First-principles data

formula, symmetry, system, functional, remark, result
Fe₂Sc₂Pa, Immm, -, r2SCAN, -, reflectance at 450 nm 56 %; reflectance at 550 nm 59 %; reflectance at 633 nm 60 %; reflectance at 650 nm 60 %
Au₄MgY, C2/m, -, r2SCAN, -, incompressibility 103 GPa
AlAgCl₅, C2/c, 300 K, r2SCAN+rVV10, -, v_median of heat carriers along the axis of smallest κ 1.2 km s⁻¹; median lifetime of phonons carrying heat along the worst-conducting direction 2.5 ps
AgPd₄Mg₅, P4/mmm, -, r2SCAN, -, incompressibility 94 GPa
Ag7Al3, Pmm2, -, r2SCAN, -, width of the hyperbolic region 0.00 eV; mean imaginary part of the interband dielectric function from 800 to 2500 nm 68
AgPdF6, Cc, -, r2SCAN, -, Js 0.11 T
BiAuYb, P6₃mc, hole transport, r2SCAN with spin–orbit coupling, "The undoped crystal's own electrons and holes change the coefficient by 10 μV/K or more up to 10²¹ per cm³ at 300 K, up to 10²¹ at 600 K and up to 10²¹ at 900 K, and the second set's often at heavier doping and lower temperature too. Those values, of which some even have their sign reversed, hang on the overlap, and on giving electrons and holes the same relaxation time. r2SCAN can close a real gap", Seebeck coefficient at 300 K and a carrier concentration of 1e+18 cm⁻³ -87 μV K⁻¹; Seebeck coefficient at 300 K and a carrier concentration of 1e+19 cm⁻³ -87 μV K⁻¹; Seebeck coefficient at 300 K and a carrier concentration of 1e+20 cm⁻³ -88 μV K⁻¹; Seebeck coefficient at 300 K and a carrier concentration of 1e+21 cm⁻³ -72 μV K⁻¹
Zn₄AuRh₃, Pmmm, -, r2SCAN, -, "Re(ε) at 633 nm -2.4; optical dielectric constant (imaginary part, 633 nm) 21"
C, Fd-3m, As on C's site next to interstitial H, r2SCAN, -, (0/+) CTL above the VBM 2.09 eV
film of Mn₂Au (001) [I4/mmm] on Mg₃P₂ (110) [Ia3̄], -, -, r2SCAN+rVV10, this method failed a lab check: work of separation, work of separation (WoS) 1.71 J/m²
Na₇O₂I₃, I4/mmm, -, r2SCAN shifted to the HSE06 gap, -, n∞ 1.80; ε_inf 3.24; refractive index n (λ = 589 nm) 1.85; long-wavelength birefringence 0.002; Δn at 589 nm 0.002; Abbe value 22
Zr2Hf2C3N, R-3m, -, SevenNet-l3i5 (machine-learned potential), without LO-TO splitting, ω_max(Γ) 637 1/cm